Simulation summary

PBEsol+DMFT gives YScTi (I4mm) (on the lattice of YScZr) an electronic heat capacity coefficient γ of 15.093 mJ/(mol K²).